First-principles data

double perovskite Cs2KScCl6 by G0W0 from r2SCAN -> calculated direct–fundamental quasiparticle gap difference (G₀W₀, electron–hole interaction neglected) 0.00 eV
CaO2 (#205) by G0W0 from r2SCAN -> calculated direct–fundamental quasiparticle gap difference (G₀W₀, electron–hole interaction neglected) 0.11 eV
LuYAl2O6 (#31) by G0W0 from r2SCAN -> calculated direct–fundamental quasiparticle gap difference (G₀W₀, electron–hole interaction neglected) 0.05 eV
scheelite-type NH4ReO4 (#88) by G0W0 from r2SCAN -> calculated direct–fundamental quasiparticle gap difference (G₀W₀, electron–hole interaction neglected) 0.00 eV